Calculated properties

Formula; Space group; Theory; Result
triclinic C16H18Se2; P-1; r2SCAN+rVV10; "d_NN(C–H) 1.08 Å; smallest carbon–carbon separation d_min 1.39 Å; d_NN(C–Se) 2.00 Å"
hexagonal Mg3In5Ga3 intermetallic; P-62m; r²SCAN; "smallest gallium–gallium separation d_min 2.64 Å; d_NN(Mg–Ga) 2.78 Å; d_NN(In–Ga) 2.88 Å; smallest indium–indium separation d_min 3.07 Å"
monoclinic La8IrSn2 intermetallic; C2/m; r²SCAN; "d_NN(La–Ir) 2.84 Å; smallest lanthanum–lanthanum separation d_min 3.08 Å; d_NN(La–Sn) 3.39 Å"
monoclinic C15H19NO3; P21; r2SCAN+rVV10; "d_NN(H–O) 0.97 Å; d_NN(C–H) 1.08 Å; d_NN(C–O) 1.21 Å; smallest carbon–carbon separation d_min 1.39 Å; d_NN(C–N) 1.47 Å"
rhombohedral Rb2Nb6VCl18 (rubidium niobium vanadium chloride); R-3; r2SCAN+U; "d_NN(Nb–Cl) 2.45 Å; d_NN(V–Cl) 2.56 Å; d_NN(Rb–Cl) 3.48 Å"
monoclinic Rb3AcU2Te6 (rubidium actinium uranium telluride); C2/m; r2SCAN+rVV10; "d_NN(U–Te) 3.21 Å; d_NN(Ac–Te) 3.32 Å; d_NN(Rb–Te) 3.59 Å"
monoclinic CoP4O12; C2/c; r2SCAN+U; "d_NN(P–O) 1.49 Å; d_NN(Co–O) 1.93 Å"
monoclinic La2ScZrP4 (lanthanum scandium zirconium phosphide); P2/m; r²SCAN; "d_NN(Zr–P) 2.71 Å; d_NN(Sc–P) 2.72 Å; d_NN(La–P) 2.95 Å"